- Ir1 La2 Mn3 Si4 in #115: DFT (r2SCAN) mass per unit volume 6.82 g cm⁻³, energy above the convex hull of competing phases 8 meV/atom, cohesive energy (E_coh) 5.09 eV atom⁻¹, D(EF) 0.41 per eV per atom
- Ir1 Pt1 in #221: DFT (r2SCAN) mass per unit volume 21.36 g cm⁻³, average distance from each atom to its closest neighbor 2.694 Å, length of lattice vector a 3.111 Å, mean distance between the platinum site and the 8 closest atoms 2.694 Å
- amorphous Co50Fe39B11: DFT (r2SCAN) (remark: a learned potential made the glass) dens. 8.08 g cm⁻³
- Co8 Nb1 Y3 in #160: DFT (r2SCAN) mass per unit volume 7.83 g cm⁻³